MoWTe2Se2 (P-6m2)
functional: r2SCAN+rVV10
shear modulus: 33.8 GPa
Young's modulus: 81.3 GPa
Poisson ratio: 0.20
density: 8.33 g/cm³
hydrostatic bulk modulus: 36.5 GPa
universal anisotropy index: 3.1

Pt5Pd2Co2 (P-1)
functional: r2SCAN
shear modulus: 77.8 GPa
Young's modulus: 208 GPa
Poisson ratio: 0.34
density: 16.6 g/cm³
hydrostatic bulk modulus: 216 GPa
universal anisotropy index: 0.63

Mg2SeS (R-3m)
functional: r2SCAN
shear modulus: 51 GPa
Young's modulus: 124 GPa

V4HfLu3O12 (P2_1/m)
functional: r2SCAN
shear modulus: 81 GPa
Young's modulus: 214 GPa

Nd4O4Se3 (Amm2)
functional: r2SCAN
shear modulus: 34.6 GPa
Young's modulus: 91.8 GPa
Poisson ratio: 0.33
density: 6.60 g/cm³
hydrostatic bulk modulus: 87.1 GPa
universal anisotropy index: 3.3
lab value: density = 6.86 g/cm³ (X-ray density)

NH5AlBP2O9 (P2_1/c)
functional: r2SCAN
shear modulus: 37.8 GPa
Young's modulus: 92.1 GPa
Poisson ratio: 0.22
density: 2.46 g/cm³
hydrostatic bulk modulus: 44.7 GPa
universal anisotropy index: 2.1

C6H9BrN2O6P2 (P-1)
functional: r2SCAN+rVV10
shear modulus: 9.5 GPa
Young's modulus: 24.6 GPa
Poisson ratio: 0.29
density: 2.07 g/cm³
hydrostatic bulk modulus: 18.0 GPa
universal anisotropy index: 5.5

RhGdSr3O6 (R-3c)
functional: r2SCAN
shear modulus: 63.7 GPa
Young's modulus: 162 GPa
Poisson ratio: 0.27
density: 6.51 g/cm³
hydrostatic bulk modulus: 115 GPa
universal anisotropy index: 0.33

Ni4NbZr4P4 (I4/m)
functional: r2SCAN
shear modulus: 101 GPa
Young's modulus: 258 GPa
Poisson ratio: 0.27
density: 7.20 g/cm³
hydrostatic bulk modulus: 187 GPa
universal anisotropy index: 0.11

NaCa2NTe (P4/mmm)
functional: PBEsol
shear modulus: 42 GPa
Young's modulus: 100 GPa

Mo2Ti2ZrN5 (R-3m)
functional: r2SCAN
shear modulus: 149 GPa
Young's modulus: 385 GPa

Sr3TiRuO7 (I4mm)
functional: r2SCAN
shear modulus: 89.0 GPa
Young's modulus: 225 GPa
Poisson ratio: 0.26
density: 5.58 g/cm³
hydrostatic bulk modulus: 158 GPa
universal anisotropy index: 0.18

ZnPd2Mg3Y3 (P-62m)
functional: r2SCAN
shear modulus: 21.4 GPa
Young's modulus: 58.2 GPa
Poisson ratio: 0.36
density: 5.21 g/cm³
hydrostatic bulk modulus: 68.6 GPa
universal anisotropy index: 2.4

pyrite-type RuS2
functional: r2SCAN
shear modulus: 132 GPa
Young's modulus: 319 GPa
Poisson ratio: 0.21
density: 6.14 g/cm³
hydrostatic bulk modulus: 183 GPa
universal anisotropy index: 0.40
lab value: density = 6.14 g/cm³ (C2 type)

Li3WN3 (R3m)
functional: r2SCAN
shear modulus: 72 GPa
Young's modulus: 181 GPa

KNdS2O8 (P2_1/c)
functional: r2SCAN
shear modulus: 27.1 GPa
Young's modulus: 67.5 GPa
Poisson ratio: 0.24
density: 3.79 g/cm³
hydrostatic bulk modulus: 42.0 GPa
universal anisotropy index: 0.58
lab value: KNdS2O8 (triclinic, P-1): density = 3.7 g/cm³ (pycnometry)